Computed values

LaCuS2 (space group P-421m) / PBEsol / unit cell volume (8 atoms) 178.7 Å³
Y2Ge3 (space group C2/m) / r2SCAN / cell volume V (Z = 2) 217.5 Å³
Ni2AuAl (space group F-43m) / MACE-MPA-0 (machine-learned potential) / unit cell volume 211.6 Å³ / number of atoms in the cell 16 / volume per atom 13.23 Å³
YAlC (space group Cmcm) / r2SCAN / conventional cell volume (12 atoms) 196.6 Å³
RbCdBiBr6 (space group P312) / WC (remark: doubtful: it relaxed to a cell whose proportions differ from the given one's by over 8%) / conventional cell volume (Z = 1) 320.5 Å³
Y6CoAl2 (space group Imm2) / r2SCAN / cell volume V 952.2 Å³ / number of formula units Z 4
LiNiVO4 (space group Imma) / r2SCAN+U / volume of the unit cell (28 atoms) 275.0 Å³ / volume per atom 9.820 Å³
rutile SnO2 (space group P42/mnm) / rigid-ion Morse (force field) / unit-cell volume (Z = 2) 71.80 Å³
2H-CuGaO2 (space group P63/mmc) / PET-MAD-S 1.6 (machine-learned potential) / cell volume 87.23 Å³ / number of atoms in the cell 8
RbK2InCl4 (space group P2/m) / PBEsol / volume of the conventional unit cell (8 atoms) 253.5 Å³
ZrSi4C5 (space group P3m1) / GFN1-xTB (tight binding) / unit cell volume 123.6 Å³ / number of atoms in the cell 10 / volume per atom 12.36 Å³
Ag2CaPbCl6 (space group R3) / r2SCAN+rVV10 / unit cell volume (hexagonal axes, 30 atoms) 788.4 Å³
Ta2Mn3Si (space group R-3m) / r2SCAN+rVV10 / cell volume V (hexagonal axes, 18 atoms) 238.9 Å³
PbSO4 (space group Pmn21) / SevenNet-0 (machine-learned potential) / unit-cell volume (Z = 2) 188.3 Å³
Co3Ge4 (space group C2/m) / HSE06 / volume of the conventional unit cell 190.7 Å³ / number of atoms in the cell 14
Cd2PdPtH8 (space group C2/m) / PET-MAD-S 1.6 (machine-learned potential) / cell volume V 243.3 Å³ / number of formula units Z 2 / volume per atom 10.14 Å³
LuY (space group P-6m2) / MACE-MPA-0 (machine-learned potential) / unit cell volume (Z = 1) 61.25 Å³
Ge2STe (space group Cm) / PW91 / volume of the unit cell 196.4 Å³ / number of formula units Z 2
Cu2HgGeS2Te2 (space group Fmm2) / WC / cell volume V (32 atoms) 755.7 Å³
Al4PAs2Sb (space group I-4) / r2SCAN / unit cell volume 380.0 Å³ / number of atoms in the cell 16 / volume per atom 23.75 Å³
MgCd16Zn7Se16S8 (space group Pm) / HSEsol / cell volume 1194 Å³ / number of atoms in the cell 48
Hf4O (space group Pm-3m) / MS-PBEl / conventional cell volume 89.32 Å³ / number of formula units Z 1
Ga2SeS (space group P-6m2) / PBE+D3(BJ) / unit-cell volume 183.3 Å³ / number of formula units Z 2
CoRuAgCu (space group Pmm2) / SevenNet-0 (machine-learned potential) / unit cell volume (Z = 1) 55.32 Å³
La2ZnPtO6 (space group P21/c) / r2SCAN / unit-cell volume (20 atoms) 252.6 Å³
Ge4SSe3 (space group R-3m) / PBEsol / volume of the unit cell (hexagonal axes) 500.5 Å³ / number of formula units Z 3
Hf3Te2SH3Br3 (space group Cm) / HSE06+D3 / unit cell volume (24 atoms) 480.9 Å³
CdSb (space group Pbca) / r2SCAN / unit cell volume 470.6 Å³ / number of atoms in the cell 16
Y2Se3 (space group C2/m) / r2SCAN / volume of the conventional unit cell 578.8 Å³ / number of atoms in the cell 20
CaMg2Se2S (space group Imm2) / r2SCAN / unit cell volume (12 atoms) 257.9 Å³
TaV2Pd2 (space group Fmmm) / r2SCAN+SOC / conventional cell volume 297.8 Å³ / number of formula units Z 4
Mg3HgZn4Se8 (space group P3m1) / PET-MAD-S 1.6 (machine-learned potential) / unit cell volume 399.0 Å³ / number of formula units Z 1